compound & space group & case & method & result \\
\hline
Cu2CdSiSe4 & Pmn21 & - & r2SCAN meta-GGA & percent change of axes for 1 percent of volume (a) 0.33; percent change of axes for 1 percent of volume (b) 0.38; percent change of axes for 1 percent of volume (c) 0.29 \\
Mg4SSeTe2 & #160 & - & HSE06 hybrid DFT & computed smallest direct gap 2.431 eV \\
Nb3Ga2 & #127 & - & HSE06 hybrid DFT & formation energy -0.48 eV/atom \\
(010)-oriented LaTaN2O surface & #11 & 3.9 Å thick layer & TM & surface ionization energy 4.17 eV \\
diamond cubic elemental silicon & - & Sb–Ga defect pair (SbSi–GaSi) & r2SCAN meta-GGA & lowest energy found relative to the nearest pair (charge 0, 3.85 Å apart) 0.31 eV; lowest energy found relative to the nearest pair (charge 0, 4.52 Å apart) 0.33 eV; lowest energy found relative to the nearest pair (charge 0, 5.45 Å apart) 0.38 eV \\
SrCa5O6 & #12 & vacant Ca site (VCa), Wyckoff site 4g, x = 0, y = 0.33, z = 0 & r²SCAN with HSE06 band edges & transition level above valence band (-1/-2) 1.39 eV; transition level below conduction band (-1/-2) 3.80 eV \\
YFeBN & #129 & - & r²SCAN with spin–orbit coupling & orbital moments (spins along c, Fe) 0.037 μB \\
Sc6InN7 & #139 & - & N12 & formation energy -1.43 eV/atom \\